NbHPo2 (R3m) by r2SCAN with spin–orbit coupling => spin-orbit-induced spin splitting in the valence band 99 meV, valence-band spin-splitting coefficient α 1.4 eV Å, conduction-band spin splitting 250 meV